Calculated properties

| compound | theory | mean coefficient of linear thermal expansion at T = 300 K [ppm/K] | heat-capacity-weighted average of the mode Grüneisen parameters at 300 K | isobaric heat capacity at 300 K [J/(mol K)] | absolute entropy at 298.15 K [J/(mol K)] |
|---|---|---|---|---|---|
| B2 MoW | PET-OMAD-S (machine-learned potential) | 5.397 | 1.799 | 47.32 | 62.54 |